First-principles data

Formula	Symmetry	Functional	Result
intermetallic Mn3Pd2	#12	r²SCAN+rVV10	volume of the unit cell (10 atoms) 145.0 Å³
cubic BaSnO3	#221	r²SCAN+D4	unit cell volume 70.05 Å³; number of atoms in the cell 5
intermetallic MnFeCoNi5	#47	GGA-PBEsol	cell volume V (8 atoms) 85.43 Å³
Al5P2Sb3	Imm2	MACE-MPA-0 (machine-learned potential)	unit cell volume 513.9 Å³; number of atoms in the cell 20; volume per atom 25.69 Å³
Zn2WMo2O8	Cmc21	r²SCAN	unit cell volume 573.0 Å³; number of formula units Z 4
intermetallic MgCu6In	#187	HSE06	conventional cell volume (Z = 1) 111.4 Å³; volume per atom 13.92 Å³
yttrium platinum gallium boride (Y3Pt9GaB2)	#164	r²SCAN	volume of the conventional unit cell 256.4 Å³; number of atoms in the cell 15
rubidium strontium iron arsenide (RbSrFe4As4)	#12	GGA-PBEsol	conventional cell volume 374.3 Å³; number of atoms in the cell 20
cesium rubidium thallium chloride (CsRbTl2Cl6)	#216	r²SCAN	unit cell volume 1379 Å³; number of formula units Z 4; volume per atom 34.47 Å³
intermetallic Ta8Nb3	#12	PET-OMat-S (machine-learned potential)	unit cell volume 401.9 Å³; number of formula units Z 2
calcium bismuth tantalum oxide (Ca2BiTaO6)	#123	SevenNet-0 (machine-learned potential)	unit cell volume (10 atoms) 150.6 Å³; volume per atom 15.06 Å³
Bi2 Se2 Te1	#8	SCAN+rVV10	conventional cell volume 623.5 Å³; number of atoms in the cell 20; volume per atom 31.17 Å³
CuMnV4O12	C2	r²SCAN+U	unit cell volume 484.2 Å³; number of formula units Z 2; volume per atom 13.45 Å³
Ge1 O6 Ti2	#70	HSE06	unit cell volume 795.6 Å³; number of formula units Z 8; volume per atom 11.05 Å³
intermetallic Zr5GaSn3	#193	GGA-PBEsol	volume of the conventional unit cell (Z = 2) 374.4 Å³
ordered Hf0.25Zr0.75O2	#121	CHGNet 0.3.0 (machine-learned potential)	volume of the conventional unit cell 279.3 Å³; number of atoms in the cell 24